DFT results

formula & space group & theory & result & measured \\
\hline
YVO$_4$ (yttrium vanadate) & #63 & RS-DDH & computed band gap 5.6 eV & YVO4 (I41/amd): band gap = 3.7 eV (phosphor host, Eu activated) \\
Y2MoO5 & Pnma & r2SCAN+U & EFG V$_{zz}$ (Y) 6.73 ×10²¹ V/m²; Y quadrupolar asymmetry parameter η$_Q$ 0.40; EFG V$_{zz}$ (Mo) 10.2 ×10²¹ V/m²; Mo quadrupolar asymmetry parameter η$_Q$ 0.16; absolute value of the nuclear quadrupole coupling constant of molybdenum 5.44 MHz; highest pure quadrupole resonance frequency of molybdenum 1.62 MHz & - \\